* monoclinic Sc5Te5Se in C2/m: r²SCAN enthalpy of formation -1.46 eV/atom
* MgCN2 in R-3m, gap: G0W0: the Bethe-Salpeter equation (on r2SCAN's bands) lowest singlet exciton binding energy from the Bethe–Salpeter equation 1.877 eV, E(first bright exciton) − E(S1) 1484 meV, E(first non-dark singlet) − E(S1) 1429 meV, total oscillator strength of the first bright excitonic transition 0.16 per nm³, polarization-maximized oscillator strength of the lowest bright excitonic transition 0.2 per nm³, singlet–triplet energy gap ΔEST 451.8 meV
* tetragonal Mg5HgO6 in P4/mmm: r²SCAN electronic density of states near the Fermi level (within about 0.4 eV) 0.029 states/eV per atom
* amorphous Zr55Hf21Ba17Sc7 oxide: r2SCAN+rVV10 (remark: a learned potential made the glass; this method failed its lab check; its conductivities tend to be low) harmonic (Allen-Feldman) thermal conductivity at 100 K 0.385 W/m-K, harmonic (Allen-Feldman) thermal conductivity at 150 K 0.534 W/m-K, harmonic (Allen-Feldman) thermal conductivity at 200 K 0.642 W/m-K, harmonic (Allen-Feldman) thermal conductivity at 250 K 0.718 W/m-K, harmonic (Allen-Feldman) thermal conductivity at 400 K 0.837 W/m-K, harmonic (Allen-Feldman) thermal conductivity at 500 K 0.872 W/m-K